First-principles data

We ran r²SCAN on europium zinc phosphide (Eu<sub>2</sub>ZnP<sub>2</sub>) (#36) and found that its real part ε<sub>1</sub> of the complex permittivity for 633 nm light is 9.8 and its ε″(633 nm) is 3.6. When TaS2 (C2/m) is calculated with r2SCAN+rVV10, the real part ε<sub>1</sub> of the complex permittivity for 633 nm light is -3.0 and the ε″(633 nm) is 11. We ran r²SCAN on CaMg2Cu2Si2 (R-3m) and found that its real part ε<sub>1</sub> of the complex permittivity for 633 nm light is 8.9 and its ε″(633 nm) is 13. We ran r²SCAN on intermetallic Ti<sub>2</sub>PtAl (#216) and found that its real part ε<sub>1</sub> of the complex permittivity for 633 nm light is 22 and its ε″(633 nm) is 22. We ran r²SCAN on intermetallic ScMg<sub>4</sub>Zr (#47) and found that its real part ε<sub>1</sub> of the complex permittivity for 633 nm light is -12 and its ε″(633 nm) is 15. We ran r²SCAN on zirconium niobium silicide (Zr<sub>2</sub>NbSi<sub>2</sub>) (#127) and found that its real part ε<sub>1</sub> of the complex permittivity for 633 nm light is 2.6 and its ε″(633 nm) is 18. We ran r²SCAN on intermetallic Ca<sub>3</sub>LaMg<sub>8</sub> (#160) and found that its real part ε<sub>1</sub> of the complex permittivity for 633 nm light is -14 and its ε″(633 nm) is 8.5. We ran r²SCAN on intermetallic PtCuZn (#156) and found that its real part ε<sub>1</sub> of the complex permittivity for 633 nm light is -7.3 and its ε″(633 nm) is 18.